DFT results

Zr3CoAl3Sn2 in P-62m | MACE-MPA-0 (machine-learned potential) | cell volume V: 170.4 Å³ | number of atoms in the cell: 9
Pd$_{3}$NiCo$_{4}$ in R$\bar{3}$m | DFT (r2SCAN) | cell volume V (hexagonal axes): 300.8 Å³ | number of formula units Z: 3
V$_{7}$Al$_{4}$O$_{16}$ in R$\bar{3}$m | DFT (r2SCAN) | cell volume V (hexagonal axes): 823.0 Å³ | number of atoms in the cell: 81
Ga$_{3}$Sr$_{3}$Si$_{2}$ in Cmcm | DFT (r2SCAN) | cell volume V: 818.9 Å³ | number of atoms in the cell: 32 | volume per atom: 25.59 Å³
La$_{7}$AsN$_{5}$ in Cmcm | DFT (r2SCAN) | cell volume V: 1089 Å³ | number of formula units Z: 4
Sc2ReIn in Fm-3m | r2SCAN+rVV10 | cell volume V: 302.6 Å³ | number of formula units Z: 4
ZnTiN$_{2}$ (zinc titanium nitride) in I$\bar{4}$2d | DFT (PBEsol) | cell volume V (16 atoms): 189.0 Å³
Sn$_{6}$As$_{2}$Te$_{3}$S in C2/m | r2SCAN+rVV10 | cell volume V: 654.5 Å³ | number of formula units Z: 2